Calculated properties

According to r²SCAN, the sodium manganese bismuth oxide Na3Mn2BiO6 in C2 ((001) plane strained biaxially by +0.75%) has a longest distance from O to its first shell of neighbours of 2.006 Å and a strain normal to the (001) plane of -0.417 %.

At the r2SCAN+D3(BJ) level, the cadmium tin oxide CdSnO2 in Pmm2 (at a pressure of 8 GPa) shows a longest distance from O to its first shell of neighbours of 2.238 Å and a change in volume of -11.30 %.